First-principles data

| compound | space group | system | method | result |
|---|---|---|---|---|
| Cu₂MgO₄ | No. 88 | at 600 K | r2SCAN meta-GGA | median mean free path (MFP) of heat-conducting phonons 10 nm; median group velocity of heat-carrying phonons 3.5 km s⁻¹; median relaxation time τ of the heat carriers 2.4 ps |
| cotunnite-type SrH₂ | - | - | r2SCAN shifted to the HSE06 gap | refractive index n_a at 589 nm 1.95; refractive index along the b axis at 589 nm 1.93; refractive index along the c axis at 589 nm 1.97 |